{"formula": "LiPaBr4", "sg": "C2/m", "xc": "r2SCAN+rVV10", "atomic volume [Å³/atom]": 30}
{"formula": "Ca3AuAl3Ge2", "sg": "P-62m", "xc": "PET-OMat-S (machine-learned potential)", "atomic volume [Å³/atom]": 21}
{"formula": "C20H36BrCuN4", "sg": "I-4m2", "xc": "r2SCAN+rVV10", "atomic volume [Å³/atom]": 10}
{"formula": "Ta2CuGa3", "sg": "P63/mmc", "xc": "r²SCAN", "atomic volume [Å³/atom]": 15}